Computed values

## defect chalcopyrite HgIn2Te4, lattice parameters and atomic positions from r2SCAN+rVV10
G0W0 from r2SCAN results
calculated least direct gap: 1.45 eV
measured: band gap = 0.86 eV (defect chalcopyrite (uncertain), 298 K)

## FeTi3S6 (P-31c)
HSE06 hybrid DFT results
calculated least direct gap: 1.07 eV

## LiPdF3 (Immm)
r2SCAN meta-GGA results
calculated least direct gap: 0.44 eV

## RbLiFe2Cl6 (P1)
HSE06 hybrid DFT results
calculated least direct gap: 3.73 eV

## ordered Ba0.5Ca0.5Te (R-3m)
HSE06 hybrid DFT results
calculated least direct gap: 2.94 eV
calculated band gap with spin-orbit coupling: 1.88 eV
calculated least direct gap with spin-orbit coupling: 2.73 eV

## AgPtPuO6 (P-31c)
HSE06 hybrid DFT results
calculated least direct gap: 0.99 eV

## Ag2CdAt4 (I-42m)
HSE06 hybrid DFT results
calculated least direct gap: 1.79 eV
calculated band gap with spin-orbit coupling: 0.88 eV

## FeSnSe3 (C222)
r2SCAN+rVV10 results
calculated least direct gap: 0.47 eV

## Hf2ON2 (P21/c)
HSE06 hybrid DFT results
calculated least direct gap: 3.31 eV
calculated band gap with spin-orbit coupling: 3.30 eV
calculated least direct gap with spin-orbit coupling: 3.30 eV

## AgCoPO4 (P-1)
r2SCAN+U+rVV10 results
calculated least direct gap: 2.36 eV

## Y2MoO6 (P42/mnm)
r2SCAN meta-GGA results
calculated least direct gap: 2.31 eV

## K2Pt(CN)4Cl2 (P21/c)
r2SCAN meta-GGA results
calculated least direct gap: 2.85 eV
calculated band gap with spin-orbit coupling: 2.85 eV

## Nd4B4O11F2 (C2/c)
HSE06 hybrid DFT results
remark: 4f levels left out
calculated least direct gap: 6.97 eV

## Sr2AgZnF8 (P-1)
HSE06 hybrid DFT results
calculated least direct gap: 3.71 eV

## CeCuS2 (P21/c)
HSE06 hybrid DFT results
calculated least direct gap: 2.09 eV

## Rb2Pb(SeO4)2 (R-3m)
GW (G0W0 from r2SCAN) results
calculated least direct gap: 6.96 eV
quasiparticle weight at valence top: 0.79
quasiparticle weight at conduction bottom: 0.84
calculated band gap with spin-orbit coupling: 6.16 eV
calculated least direct gap with spin-orbit coupling: 6.53 eV

## K3Ce3CdS8 (C2/m)
HSE06 hybrid DFT results
calculated least direct gap: 1.39 eV

## Li2In(HPO4)(PO4) (P21)
r2SCAN meta-GGA results
calculated least direct gap: 4.98 eV

## Mn2GeS4 (Fd-3m)
HSE06 hybrid DFT results
calculated least direct gap: 0.48 eV

## Fe3B7O13Cl (R3c)
HSE06 hybrid DFT results
calculated least direct gap: 4.13 eV

## BaY2ZnO5 (Pnma)
HSE06 hybrid DFT results
calculated least direct gap: 4.75 eV

## CsPaOsO6 (Imma)
HSE06 hybrid DFT results
calculated least direct gap: 0.95 eV

## PuS2Cl2 (C2/m)
HSE06 hybrid DFT results
calculated least direct gap: 1.37 eV

## Cd2Pd3O8 (R-3m)
HSE06 hybrid DFT results
calculated least direct gap: 2.74 eV
calculated band gap with spin-orbit coupling: 2.56 eV

## C14H16F3NO2 (P-1)
HSE06 hybrid DFT results
calculated least direct gap: 5.42 eV
calculated band gap with spin-orbit coupling: 5.34 eV

## Cs2Cu2PdBr6 (C2/m)
HSE06 hybrid DFT results
calculated least direct gap: 1.81 eV
calculated band gap with spin-orbit coupling: 1.64 eV

## C8H34Co4N4O18P6 (P-1)
HSE06 hybrid DFT results
calculated least direct gap: 5.21 eV

## Ag3CrF7 (Cm)
HSE06 hybrid DFT results
calculated least direct gap: 0.98 eV

## Gd4Ga2O9 (P21/c)
HSE06 hybrid DFT results
calculated least direct gap: 5.23 eV

## Tl2Ni3Se4 (Fmmm)
HSE06 hybrid DFT results
calculated least direct gap: 0.99 eV
calculated band gap with spin-orbit coupling: 0.85 eV
calculated least direct gap with spin-orbit coupling: 0.91 eV

## Rb2Sc2HfTe6 (C2/m)
HSE06 hybrid DFT results
calculated least direct gap: 1.83 eV
calculated band gap with spin-orbit coupling: 0.82 eV
calculated least direct gap with spin-orbit coupling: 1.41 eV

## C28H18Eu2N4O16S2 (P-1)
HSE06 hybrid DFT results
calculated least direct gap: 1.46 eV